Simulation summary

| Formula | Symmetry | Theory | Remark | Largest atomic moment [μB] | Magnetisation [T] | Size of the spin polarisation at Fermi level [%] | Lead of parallel spins over the best other order [meV per magnetic atom] |
|---|---|---|---|---|---|---|---|
| AcI2 | P-3m1 | r2SCAN+rVV10 | the magnetic order is undecided | 0.12 | 0.04 | 17 | 2 |